Formula & Space group & Functional & Result \\
\hline
TbCuAl & P-62m & DFT-r2SCAN & formation energy relative to the convex hull 0.0 meV per atom; DOS at E$_{F}$ 0.62 per eV per atom; γ$_{band}$ 4.35 mJ/(mol K²); crystal density 7.26 g/cm^3 \\
BaAu2GaAl & P4/nmm & DFT-r2SCAN & formation energy relative to the convex hull 54 meV per atom; cohesive energy (E$_{coh}$) 3.70 eV atom⁻¹; DOS at E$_{F}$ 0.57 per eV per atom; γ$_{band}$ 6.80 mJ/(mol K²); crystal density 9.14 g/cm^3; ΔE$_{f}$ with SOC -0.654 eV atom⁻¹ \\